At the r²SCAN level, Sc<sub>3</sub>C<sub>2</sub>F (space group Immm) shows a wavelength of the reflectance dip of 400 nm and a reflectance at the dip minimum of 28 %.

At the r²SCAN level, CsBaF<sub>3</sub> (space group C2/c) shows an E above hull of 59 meV/atom, a cohesion energy of 4.66 eV per atom and a mass density of 4.39 g cm⁻³.